Calculations on the strontium vanadium bismuth oxide Sr$_{3}$VBiO$_{8}$ (R3m, rhombohedral) with HISS yield a unit cell volume (hexagonal axes, Z = 3) of 598.2 Å³. With DFT-r2SCAN, we obtain for the scandium zirconium oxide Sc$_{3}$ZrO (P4/mmm, tetragonal) a unit cell volume (5 atoms) of 94.45 Å³. Calculations on NbAu$_{5}$ intermetallic (Cmmm, orthorhombic) with MS0 yield a unit cell volume (Z = 2) of 203.6 Å³. With DFT-PBEsol, we obtain for the sodium bismuth zirconium oxide NaBiZr$_{2}$O$_{6}$ (P4/mmm, tetragonal) a unit cell volume (Z = 1) of 137.6 Å³ and a volume per atom of 13.76 Å³. With DFT-r2SCAN, we obtain for Ag$_{2}$Pt intermetallic (P-3m1, trigonal) a unit cell volume (Z = 1) of 49.06 Å³. Calculations on Dy2GeAt2 (R-3m) with r2SCAN+rVV10 yield a unit cell volume (hexagonal axes, Z = 3) of 502.4 Å³. Calculations on AgCaAsO4 (I-4) with DFT-HSE06 yield a unit cell volume (Z = 2) of 249.8 Å³. With PET-OMat-S (machine-learned potential), we obtain for the indium aluminum arsenide In$_{3}$AlAs$_{4}$ (R3m, rhombohedral) a unit cell volume (hexagonal axes) of 672.8 Å³ and a number of formula units Z of 3. Calculations on Sc2Mn2Ni3Ru (Fmmm) with SevenNet-l3i5 (machine-learned potential) yield a unit cell volume of 449.1 Å³ and a number of formula units Z of 4. With DFT-PBEsol, we obtain for the scandium ruthenium carbide Sc$_{2}$Ru$_{6}$C (Fm-3m, cubic) a unit cell volume of 491.7 Å³ and a number of formula units Z of 4. With vdW-DF3-opt2, we obtain for LaAg$_{2}$GeSi (I4mm, tetragonal) a unit cell volume (Z = 2) of 201.2 Å³ and a volume per atom of 20.12 Å³. With SevenNet-l3i5 (machine-learned potential), we obtain for Cs$_{2}$Pb$_{2}$Cl$_{3}$Br$_{3}$ (Pmm2, orthorhombic) a unit cell volume of 406.8 Å³, a number of formula units Z of 1 and a volume per atom of 40.68 Å³. With DFT-r2SCAN, we obtain for Rb$_{2}$Rh$_{4}$SiAs$_{3}$ (P4mm, tetragonal) a unit cell volume (10 atoms) of 227.2 Å³. With DFT-r2SCAN, we obtain for the titanium nickel silicide TiNi$_{14}$Si (P4/mmm, tetragonal) a unit cell volume (Z = 1) of 171.7 Å³. Calculations on the palladium thallium bismuth sulfide Pd$_{3}$Tl$_{2}$BiS (R3m, rhombohedral) with DFT-r2SCAN yield a unit cell volume (hexagonal axes) of 445.0 Å³ and a number of atoms in the cell of 21. Calculations on Hf$_{2}$VNi$_{3}$ intermetallic (R-3m, rhombohedral) with DFT-r2SCAN yield a unit cell volume (hexagonal axes, Z = 3) of 254.9 Å³.